Simulation summary

We ran DFT (PBEsol) on Sr2HfRuO6 (P4/mmm) (remark: another spin order may be lower) and found that its magnetic moment per formula unit is 1.07 μB.

We ran r2SCAN+rVV10 on o-trizirconium tetranitride and found that its magnetic moment per formula unit is 0.00 μB.

When HfRh (Pm-3m) is calculated with RPBE, the magnetic moment per formula unit is 0.00 μB.

When monoclinic Au3PdV (#8) is calculated with DFT (r2SCAN), the magnetic moment per formula unit is 0.00 μB.

When tetragonal SnCsF5 (#123) is calculated with r2SCAN+rVV10, the magnetic moment per formula unit is 0.00 μB.

When tetragonal Al3Fe2Mn (#123) is calculated with hybrid DFT (HSE06) (remark: doubtful: it relaxed to a cell whose proportions differ from the given one's by over 8%), the magnetic moment per formula unit is 8.10 μB.

When orthorhombic Ir3NiSi2 (#26) is calculated with DFT (r2SCAN), the magnetic moment per formula unit is 0.00 μB.

We ran DFT (PBEsol) on Na3ReH6 (Fm-3m) (remark: another spin order may be lower) and found that its magnetic moment per formula unit is 2.0 μB.